First-principles data

| Formula | Symmetry | Method | Result |
|---|---|---|---|
| cubic ordered Hf0.5Zr0.5Ru | Fm-3m, No. 225 | DFT (r2SCAN) | shear modulus 101 GPa; Young's modulus 259 GPa |
| orthorhombic LaNiGe2 | Cmcm, No. 63 | DFT (r2SCAN) | shear modulus 56 GPa; Young's modulus 142 GPa |
| triclinic LiZn3InS5 | P1, No. 1 | r2SCAN+rVV10 | shear modulus 27 GPa; Young's modulus 71 GPa |
| La2MgInN | P4/mmm | DFT (r2SCAN) | shear modulus 44.9 GPa; Young's modulus 111 GPa; lateral contraction ratio ν 0.24; D_calc 5.95 g cm⁻³; bulk modulus B 70.2 GPa; elastic anisotropy index Aᵁ 0.82 |
| monoclinic Li3Zn2SbO6 | C2/m, No. 12 | DFT (r2SCAN) | shear modulus 61 GPa; Young's modulus 155 GPa |
| monoclinic Cr3PdP4 | Pm, No. 6 | DFT (r2SCAN) | shear modulus 71.1 GPa; Young's modulus 172 GPa; lateral contraction ratio ν 0.21; D_calc 5.73 g cm⁻³; bulk modulus B 96.4 GPa; elastic anisotropy index Aᵁ 0.27 |
| tetragonal BaAg2SiTe4 | I-42m, No. 121 | DFT (r2SCAN) | shear modulus 10 GPa; Young's modulus 27 GPa |
| trigonal Li3CeSb2 | P-3m1, No. 164 | DFT (r2SCAN) | shear modulus 32.6 GPa; Young's modulus 78.1 GPa; lateral contraction ratio ν 0.20; D_calc 4.90 g cm⁻³; bulk modulus B 43.2 GPa; elastic anisotropy index Aᵁ 1.1 |
| tetragonal Mn4Fe | I4/m, No. 87 | DFT (r2SCAN) | shear modulus 68 GPa; Young's modulus 166 GPa |
| rhombohedral SrSiF6 | R-3m, No. 166 | DFT (r2SCAN) | shear modulus 32 GPa; Young's modulus 83 GPa |
| PrNi2 | Fd-3m | DFT (r2SCAN) | shear modulus 37.9 GPa; Young's modulus 103 GPa; lateral contraction ratio ν 0.35; D_calc 8.82 g cm⁻³; bulk modulus B 116 GPa; elastic anisotropy index Aᵁ 0.10 |
| monoclinic BaMn(PO4)F2 | P21/c, No. 14 | r2SCAN+U | shear modulus 25.5 GPa; Young's modulus 68.8 GPa; lateral contraction ratio ν 0.35; D_calc 4.56 g cm⁻³; bulk modulus B 67.0 GPa; elastic anisotropy index Aᵁ 5.7 |
| LaCrO3 | Pnma | r2SCAN+U | shear modulus 99 GPa; Young's modulus 252 GPa |
| orthorhombic TiSe | Pnma, No. 62 | DFT (r2SCAN) | shear modulus 68.4 GPa; Young's modulus 169 GPa; lateral contraction ratio ν 0.24; D_calc 5.99 g cm⁻³; bulk modulus B 108 GPa; elastic anisotropy index Aᵁ 0.49 |
| rhombohedral SrPd2Zn | R-3m, No. 166 | DFT (r2SCAN) | shear modulus 27.1 GPa; Young's modulus 70.5 GPa; lateral contraction ratio ν 0.30; D_calc 7.00 g cm⁻³; bulk modulus B 56.6 GPa; elastic anisotropy index Aᵁ 1.2 |
| TiTaPd4 | P4/mmm | DFT (r2SCAN) | shear modulus 64.1 GPa; Young's modulus 174 GPa; lateral contraction ratio ν 0.36; D_calc 11.7 g cm⁻³; bulk modulus B 201 GPa; elastic anisotropy index Aᵁ 2.3 |